Computed values

Calculations on LuHSe [P63/mmc] with HSEsol yield a volume of the unit cell (Z = 2) of 91.38 Å³.
With GGA-PBEsol, we obtain for Mg2Zn2S3Te [R3m] a volume of the unit cell (hexagonal axes) of 553.6 Å³ and a number of atoms in the cell of 24.
With PET-OMAD-S (machine-learned potential), we obtain for Ca2Cu2Sn [C2/c] a volume of the unit cell of 423.7 Å³ and a number of formula units Z of 4.
With HSE06+D3, we obtain for Cu2HgSiTe4 [I-42m] a volume of the unit cell (16 atoms) of 427.4 Å³ and a volume per atom of 26.71 Å³.
With r²SCAN, we obtain for BaZn(SeO3)2 [P2_1/c] a volume of the unit cell of 657.2 Å³, a number of atoms in the cell of 40 and a volume per atom of 16.43 Å³.
Calculations on Sc3InN2 [P63/mmc] with r²SCAN yield a volume of the unit cell of 181.7 Å³ and a number of atoms in the cell of 12.
With r2SCAN+rVV10, we obtain for PaSnS4 [C2/m] a volume of the unit cell (Z = 2) of 311.4 Å³.
With PW91, we obtain for Al7P3Sb4 [R3m] a volume of the unit cell (hexagonal axes) of 1105 Å³ and a number of atoms in the cell of 42.